{"compound": "tetragonal ZrSnO4", "space_group": "I-4m2, tetragonal", "system": "holes", "method": "r²SCAN + spin-orbit coupling", "maximum S²σ/τ at 300 K [×10¹⁰ W/(m K² s)]": 14, "maximum S²σ/τ at 600 K [×10¹⁰ W/(m K² s)]": 32, "maximum S²σ/τ at 900 K [×10¹⁰ W/(m K² s)]": 42}
{"compound": "tetragonal SrCuO2", "space_group": "P4/mmm, tetragonal", "system": "with the lattice vectors of CaCuO2", "method": "DFT-PBEsol", "wavenumber of the lowest-lying optical phonon at the Brillouin zone centre (negative if imaginary) [1/cm]": 154.7}
{"compound": "Al3Sc(111)/ThO2(111) (fluorite structure)", "method": "r²SCAN+rVV10 with HSE06 band edges", "Schottky barrier to the conduction band [eV]": 1.68}
{"compound": "monoclinic C20H4F10O6", "space_group": "P21/c, monoclinic", "system": "carbon vacancy defect (VC), crystallographic site 4e, x/a = 0.33, y/b = 0.7, z/c = 0.42", "method": "r²SCAN+rVV10 with HSE06 band edges", "ZPL position for hole capture by a center of charge -1 [eV]": 3.50, "relaxation energy E_rel (hole capture, initial charge -1) [eV]": 1.82, "average phonon energy for hole capture in charge state -1 [meV]": 65, "classical hole capture barrier (q = -1) [eV]": 0.39, "Eem (radiative h⁺ capture, initial charge -1) [eV]": 1.68, "free-to-bound emission linewidth at 300 K (hole capture in charge state -1) [eV]": 0.88}
{"compound": "tetragonal nickel monoaluminide (NiAl)", "space_group": "I41/amd, tetragonal", "method": "DFT-r2SCAN", "density of states within about 0.4 eV of the Fermi energy [states/eV per atom]": 0.263}
{"compound": "orthorhombic CuAlSeS", "space_group": "I212121, orthorhombic", "method": "DFT-r2SCAN", "refractive index for polarisation parallel to the a-axis": 2.547, "nb": 2.546, "refractive index nc (E ∥ c)": 2.537}
{"compound": "CoRu7", "space_group": "P-6m2", "method": "DFT-r2SCAN", "largest on-site spin moment (sphere-integrated) [Bohr magnetons]": 1.44}
{"compound": "interface of Ga0.9375In0.0625As with In0.0625Ga0.9375As0.6875Sb0.3125, (001) orientation, at the in-plane lattice constant of GaAs", "method": "HSE06 + spin-orbit coupling", "conduction band discontinuity ΔEc (positive if higher in the second layer) [eV]": 0.101, "valence band discontinuity ΔEv (positive if higher in the first layer) [eV]": -0.474, "calculated bandgap of the first layer [eV]": 1.191, "calculated bandgap of the second layer [eV]": 0.819}
{"compound": "RhSbSe", "space_group": "P213", "system": "I on Se's site", "method": "DFT-HSE06", "remark": "further charges may be stable", "(+/0) CTL above the VBM [eV]": 1.14, "(+/0) CTL below the CBM [eV]": 0.05}
{"compound": "Ga3Al3O8", "space_group": "Cm", "method": "DFT-r2SCAN", "modulus of rigidity (G) [GPa]": 62, "Young's modulus [GPa]": 156}
{"compound": "Cs2SO3", "space_group": "P-3m1", "method": "DFT (LDA)", "calculated band-gap energy [eV]": 4.1}
{"compound": "rhombohedral CuCAsS", "space_group": "R3m, rhombohedral", "method": "MS2", "E_f [eV/atom]": 0.8}